{"formula": "FeCo4Ni2", "sg": "Cm", "xc": "PBEsol+SOC", "remark": "another spin order may be lower", "magnetic moment per formula unit [μB]": 10.03}
{"formula": "YNi2SbO6", "sg": "R3", "xc": "r2SCAN+U", "magnetic moment per formula unit [μB]": 0.00}
{"formula": "Y2CF2", "sg": "R-3m", "xc": "r2SCAN+rVV10", "magnetic moment per formula unit [μB]": 0.00}
{"formula": "CdZnTe2", "sg": "I-42d", "xc": "r²SCAN", "magnetic moment per formula unit [μB]": 0.00}
{"formula": "LuZr2Te2", "sg": "I4mm", "xc": "GGA-PBE", "magnetic moment per formula unit [μB]": 0.00}
{"formula": "Ta4AsSe", "sg": "Pmma", "xc": "r2SCAN+rVV10", "magnetic moment per formula unit [μB]": 0.00}
{"formula": "CrAl3", "sg": "I4/mmm", "xc": "GGA-PBEsol", "magnetic moment per formula unit [μB]": 0.00}
{"formula": "ZrTaW", "sg": "Imma", "xc": "GGA-PBE", "magnetic moment per formula unit [μB]": 0.00}
{"formula": "YMn2GeSi", "sg": "I4mm", "xc": "r²SCAN", "remark": "other calculations of this phase find no net moment", "magnetic moment per formula unit [μB]": 4.74}
{"formula": "Mg3TeO6", "sg": "R3", "xc": "r2SCAN+rVV10", "magnetic moment per formula unit [μB]": 0.00}
{"formula": "CaNiO3", "sg": "R-3c", "xc": "r²SCAN", "magnetic moment per formula unit [μB]": 0.00}
{"formula": "AcMg4Ga2", "sg": "Cmmm", "xc": "r²SCAN", "magnetic moment per formula unit [μB]": 0.00}
{"formula": "Cu4AsTe3", "sg": "Fmm2", "xc": "r²SCAN", "magnetic moment per formula unit [μB]": 0.00}
{"formula": "Rb2ThF6", "sg": "P-62m", "xc": "r²SCAN", "magnetic moment per formula unit [μB]": 0.00}
{"formula": "CdZnAsI", "sg": "Pna21", "xc": "r2SCAN+rVV10", "magnetic moment per formula unit [μB]": 0.00}
{"formula": "Nb4Fe5Sb4", "sg": "P-43m", "xc": "r²SCAN", "magnetic moment per formula unit [μB]": 2.06}
{"formula": "MgNi3", "sg": "P63/mmc", "xc": "HSE06", "remark": "another spin order may be lower", "magnetic moment per formula unit [μB]": 1.62}
{"formula": "Na3GdI6", "sg": "C2", "xc": "PBE+U", "magnetic moment per formula unit [μB]": 7.0}
{"formula": "Fe3Co2PdNi6", "sg": "Pm", "xc": "SCAN", "remark": "another spin order may be lower", "magnetic moment per formula unit [μB]": 16.47}
{"formula": "Fe2GeO5", "sg": "P-1", "xc": "HSE06", "magnetic moment per formula unit [μB]": 0.00}
{"formula": "LiSi2N3", "sg": "Cmc21", "xc": "LDA", "magnetic moment per formula unit [μB]": 0.00}
{"formula": "Ca2TiN2", "sg": "P-3m1", "xc": "r2SCAN+rVV10", "magnetic moment per formula unit [μB]": 0.00}
{"formula": "TaMnSi2", "sg": "P21", "xc": "r²SCAN", "remark": "the magnetic order is undecided", "magnetic moment per formula unit [μB]": 0.00}
{"formula": "wurtzite cadmium sulfide", "xc": "r²SCAN", "magnetic moment per formula unit [μB]": 0.00}